## Cl3P3Pb2Ti2 [No. 187]
r2SCAN results
volume of the conventional unit cell: 211.0 Å³
number of atoms in the cell: 10
volume per atom: 21.10 Å³

## CGa2Mn2Sc2 [No. 12]
PBEsol results
volume of the conventional unit cell (Z = 2): 197.8 Å³

## AuGaSeTe [No. 24]
PET-OMat-S (machine-learned potential) results
volume of the conventional unit cell: 454.2 Å³
number of atoms in the cell: 16

## O6SnSr2Zr [No. 99]
rigid-ion Morse (force field) results
volume of the conventional unit cell: 139.5 Å³
number of formula units Z: 1

## Rh5Ni4 [I4/mmm]
PET-OMat-S (machine-learned potential) results
volume of the conventional unit cell: 229.2 Å³
number of atoms in the cell: 18

## Se2Sn5Te3 [No. 71]
r2SCAN results
volume of the conventional unit cell: 606.0 Å³
number of formula units Z: 2

## CsBiF6 [R-3]
PET-OMat-S (machine-learned potential) results
volume of the conventional unit cell (hexagonal axes): 505.7 Å³
number of atoms in the cell: 24

## LiNbO3-type LiO3Ta
PW91 results
volume of the conventional unit cell (hexagonal axes): 325.6 Å³
number of atoms in the cell: 30
volume per atom: 10.85 Å³

## CsNaH2I4 [I422]
vdW-DF-cx results
volume of the conventional unit cell: 568.2 Å³
number of formula units Z: 2
volume per atom: 35.51 Å³

## Pd [Im-3m]
SevenNet-l3i5 (machine-learned potential) results
volume of the conventional unit cell (2 atoms): 31.29 Å³

## Be2GaN5Si2 [No. 9]
LAK results
volume of the conventional unit cell: 360.8 Å³
number of formula units Z: 4

## B2Ir2LaN [No. 139]
SevenNet-0 (machine-learned potential) results
volume of the conventional unit cell: 157.8 Å³
number of formula units Z: 2

## Ga2N2OSZn2 [No. 6]
r2SCAN results
volume of the conventional unit cell (Z = 1): 107.3 Å³

## IMn2P [No. 166]
PBE results
volume of the conventional unit cell (hexagonal axes, Z = 3): 242.8 Å³

## FrO2Sc [No. 122]
HSE06 results
volume of the conventional unit cell: 344.6 Å³
number of formula units Z: 4
volume per atom: 21.54 Å³

## SSeTlYb [No. 160]
r2SCAN results
volume of the conventional unit cell (hexagonal axes): 319.1 Å³
number of formula units Z: 3
volume per atom: 26.59 Å³

## AgAuGa2Se4 [No. 40]
PET-MAD-S 1.6 (machine-learned potential) results
volume of the conventional unit cell (Z = 4): 800.5 Å³
volume per atom: 25.01 Å³

## Al2W [No. 69]
r2SCAN results
volume of the conventional unit cell (Z = 4): 181.9 Å³
volume per atom: 15.16 Å³

## AsSc2 [No. 129]
HSE06 results
volume of the conventional unit cell: 118.6 Å³
number of formula units Z: 2
volume per atom: 19.77 Å³

## cinnabar (HgS) [No. 154]
PBE+D3(BJ) results
volume of the conventional unit cell: 142.3 Å³
number of formula units Z: 3
volume per atom: 23.71 Å³

## HfO8P2Sr [No. 147]
r2SCAN results
volume of the conventional unit cell (Z = 1): 165.9 Å³

## Ta2O5 [Cmmm]
PBEsol results
volume of the conventional unit cell (14 atoms): 193.5 Å³

## LiCrVF6 [P42nm]
r2SCAN results
volume of the conventional unit cell (18 atoms): 199.1 Å³

## PbCl2-type CaF2
PBEsol results
volume of the conventional unit cell (Z = 4): 146.3 Å³